Calculated properties

- ErS2 [P4/nmm]: r2SCAN energy above the convex hull 94 meV per atom, density of states at the Fermi level 0.12 per eV per atom, γ_bare 0.87 mJ/(mol K²), crystal density 6.69 g/cm³
- tetragonal AuCr4V5 [P4/mmm]: r2SCAN energy above the convex hull 67 meV per atom, cohesion energy 4.06 eV per atom, density of states at the Fermi level 0.81 per eV per atom, γ_bare 19.1 mJ/(mol K²), crystal density 8.16 g/cm³, DFT+SOC formation energy 0.006 eV per atom
- monoclinic VHfSe4 [P2/m]: r2SCAN+rVV10 energy above the convex hull 62 meV per atom, cohesion energy 4.88 eV per atom, density of states at the Fermi level 0.24 per eV per atom, γ_bare 3.48 mJ/(mol K²), crystal density 6.41 g/cm³, DFT+SOC formation energy -1.143 eV per atom
- orthorhombic Al3Ni2Y5 [Cmcm]: r2SCAN energy above the convex hull 21 meV per atom, cohesion energy 4.51 eV per atom, density of states at the Fermi level 0.74 per eV per atom, γ_bare 17.5 mJ/(mol K²), crystal density 4.68 g/cm³
- K2MgU2Te6 [C2/m]: r2SCAN+rVV10 energy above the convex hull 44 meV per atom, cohesion energy 3.89 eV per atom, density of states at the Fermi level 0.15 per eV per atom, γ_bare 4.0 mJ/(mol K²), crystal density 5.46 g/cm³, DFT+SOC formation energy -1.098 eV per atom
- monoclinic Zr8ON2 [C2/m]: r2SCAN energy above the convex hull 10 meV per atom, cohesion energy 6.57 eV per atom, density of states at the Fermi level 0.58 per eV per atom, γ_bare 15.1 mJ/(mol K²), crystal density 6.66 g/cm³
- Y4CoZn [C2/c]: r2SCAN energy above the convex hull 52 meV per atom, cohesion energy 3.90 eV per atom, density of states at the Fermi level 0.72 per eV per atom, γ_bare 10.20 mJ/(mol K²), crystal density 5.16 g/cm³
- monoclinic Ir2Rh3Mg [C2/m]: r2SCAN energy above the convex hull 58 meV per atom, cohesion energy 5.53 eV per atom, density of states at the Fermi level 0.93 per eV per atom, γ_bare 13.20 mJ/(mol K²), crystal density 14.02 g/cm³, DFT+SOC formation energy -0.162 eV per atom
- tetragonal Ir9NiCr2 [P4/mmm]: r2SCAN energy above the convex hull 28 meV per atom, cohesion energy 6.46 eV per atom, density of states at the Fermi level 0.82 per eV per atom, γ_bare 23.2 mJ/(mol K²), crystal density 19.15 g/cm³, DFT+SOC formation energy -0.153 eV per atom
- monoclinic Hf4SiTe5 [C2/m]: r2SCAN+rVV10 energy above the convex hull 74 meV per atom, cohesion energy 5.29 eV per atom, density of states at the Fermi level 0.40 per eV per atom, γ_bare 9.3 mJ/(mol K²), crystal density 8.67 g/cm³, DFT+SOC formation energy -0.874 eV per atom
- Sr3Zn8 [Immm]: r2SCAN energy above the convex hull 6 meV per atom, cohesion energy 1.80 eV per atom, density of states at the Fermi level 0.61 per eV per atom, γ_bare 15.9 mJ/(mol K²), crystal density 5.20 g/cm³
- orthorhombic AlZn3Ba3 [Cmcm]: r2SCAN energy above the convex hull 23 meV per atom, cohesion energy 2.22 eV per atom, density of states at the Fermi level 0.51 per eV per atom, γ_bare 8.40 mJ/(mol K²), crystal density 4.83 g/cm³
- hexagonal RhMnGe [P63/mmc]: r2SCAN energy above the convex hull 69 meV per atom, cohesion energy 4.65 eV per atom, density of states at the Fermi level 0.42 per eV per atom, γ_bare 2.94 mJ/(mol K²), crystal density 8.86 g/cm³
- orthorhombic NiCrNb [Amm2]: r2SCAN energy above the convex hull 120 meV per atom, cohesion energy 4.88 eV per atom, density of states at the Fermi level 0.96 per eV per atom, γ_bare 6.75 mJ/(mol K²), crystal density 8.28 g/cm³
- LaYGe [I4/mmm]: r2SCAN energy above the convex hull 36 meV per atom, cohesion energy 4.74 eV per atom, density of states at the Fermi level 0.60 per eV per atom, γ_bare 4.26 mJ/(mol K²), crystal density 5.79 g/cm³
- trigonal Pt9Ca3B2As [P-3m1]: r2SCAN energy above the convex hull 99 meV per atom, cohesion energy 5.57 eV per atom, density of states at the Fermi level 0.26 per eV per atom, γ_bare 9.2 mJ/(mol K²), crystal density 12.79 g/cm³, DFT+SOC formation energy -0.679 eV per atom